Calculated properties

strontium hafnium niobium oxide (Sr2HfNbO6) in P4/mmm, tetragonal by PET-OMAD-S (machine-learned potential) -> unit cell volume 133.8 Å³, number of atoms in the cell 10
cubic BaCaAuAg in F$\bar{4}$3m by DFT (LDA) -> volume of the conventional unit cell (16 atoms) 421.8 Å³
orthorhombic W$_2$MoS$_9$ in Cmmm by PET-OMAD-S (machine-learned potential) -> unit cell volume 647.7 Å³, number of formula units Z 2, volume per atom 26.99 Å³
tetragonal LaCuP in I4$_1$md by DFT-HSE06 -> unit cell volume 241.1 Å³, number of formula units Z 4
monoclinic V$_2$AgGa in P2$_1$/m by HSE12s -> volume of the unit cell (Z = 2) 117.8 Å³
hexagonal Ni$_2$TaSi in P6$_3$/mmc by DFT-PBEsol -> cell volume (Z = 2) 100.9 Å³
Cs2CuCl4 in Pnma by r2SCAN+rVV10 -> unit cell volume 884.0 Å³, number of atoms in the cell 28, volume per atom 31.57 Å³
CdSbAs in I212121 by r2SCAN+rVV10 -> unit-cell volume (Z = 4) 331.6 Å³